First-principles data

| crystal | space group | theory | result |
|---|---|---|---|
| vacancy-ordered double perovskite cesium hexabromostannate(IV) | No. 225 | hybrid DFT (HSE06) | theoretical smallest valence-to-conduction band separation at the same k-point 2.36 eV; theoretical band gap including spin-orbit coupling 2.25 eV; theoretical minimum direct band gap with spin-orbit coupling 2.25 eV |
| F-43m ZnSe(110) on Pm-3m ScF3(110) | - | r²SCAN+rVV10 | work per unit area to separate the interface into two free surfaces 0.783 J m⁻²; smallest cross-interface atomic separation 2.04 angstrom; interface dipole potential -1.71 eV |
| Cs2TlGeCl5 | No. 36 | r²SCAN+rVV10 | electric field gradient (EFG) Vzz at thallium nuclei 10.4 ×10²¹ V/m²; thallium electric field gradient (EFG) asymmetry parameter 0.20; electric field gradient (EFG) Vzz at germanium nuclei -8.23 ×10²¹ V/m²; germanium electric field gradient (EFG) asymmetry parameter 0.12; Ge quadrupolar coupling constant CQ (absolute value) 39.0 MHz; highest-frequency Ge NQR line 6.49 MHz |
| Ca3Pt7B2 | No. 166 | DFT (r2SCAN) | mean imaginary part of the interband dielectric function from 800 to 2500 nm 44 |
| Y3CoSn2 | No. 62 | hybrid DFT (HSE06) | theoretical band gap Eg 0.00 eV |
| Pd6AuZn5 | Immm | DFT (r2SCAN) | mean imaginary part of the interband dielectric function from 800 to 2500 nm 22 |
| Zr5Co2Pt | I4/mcm | DFT (r2SCAN) | color coordinate L* 80; CIELAB red-green coordinate a* 1; CIELAB b* 2; CIELAB chroma C* 2 |
| La2CuGe3 | No. 25 | DFT (r2SCAN) | atomic volume 22.7 Å³ per atom |